DFT results

WFe intermetallic [Pm-3m] was studied in DFT-r2SCAN, where its unit cell volume (2 atoms) equals 27.26 Å³.

Within PET-OMat-S (machine-learned potential), AgAlSTe [Cc] is found to have a unit cell volume of 417.8 Å³ and a number of atoms in the cell of 16.

calcium lanthanum scandium sulfide (Ca2LaScS4) [P2/m] was studied in DFT-r2SCAN, where its unit cell volume equals 178.3 Å³ and its number of atoms in the cell equals 8.

cubic calcium hexafluorozirconate was studied in DFT-HSE06, where its unit cell volume (Z = 4) equals 624.3 Å³.

Within r2SCAN+rVV10, C7H8ClNO3S [Cc] is found to have a unit cell volume of 837.5 Å³ and a number of atoms in the cell of 84.

lithium platinum germanide (LiPt2Ge) [Fm-3m] was studied in DFT (LDA), where its unit cell volume (Z = 4) equals 213.5 Å³.

Within DFT-PBEsol, Rb2HOCl [P21/m] is found to have a unit cell volume of 235.1 Å³ and a number of atoms in the cell of 10.

zinc scandium indium nitride (ZnSc2InN) [P4/mmm] was studied in MACE-MPA-0 (machine-learned potential), where its unit cell volume (Z = 1) equals 82.73 Å³.

Within DFT-r2SCAN, potassium molybdenum selenide (KMo3Se3) [P63/m] is found to have a unit cell volume of 328.0 Å³ and a number of atoms in the cell of 14.

Ag2SnSb [R3m] was studied in MACE-MPA-0 (machine-learned potential), where its unit cell volume (hexagonal axes, 12 atoms) equals 302.2 Å³ and its volume per atom equals 25.19 Å³.

Within r2SCAN+rVV10, potassium cadmium telluride (K2CdTe2) [Ibam] is found to have a unit cell volume of 749.6 Å³ and a number of formula units Z of 4.

Sc2MgBe intermetallic [Fm-3m] was studied in DFT-r2SCAN, where its unit cell volume equals 310.4 Å³, its number of atoms in the cell equals 16 and its volume per atom equals 19.40 Å³.

GaGeP [P3m1] was studied in Hartree-Fock+SOC, where its unit cell volume equals 133.1 Å³ and its number of formula units Z equals 2.

Ga5N3PAs [Imm2] was studied in PET-MAD-S 1.6 (machine-learned potential), where its unit cell volume (20 atoms) equals 296.8 Å³ and its volume per atom equals 14.84 Å³.

N8Si5Sr2 [Cc] was studied in DFT-r2SCAN, where its unit cell volume equals 748.2 Å³, its number of atoms in the cell equals 60 and its volume per atom equals 12.47 Å³.

Within DFT-r2SCAN, B4As3P [Pmn21] is found to have a unit cell volume of 210.2 Å³, a number of formula units Z of 2 and a volume per atom of 13.14 Å³.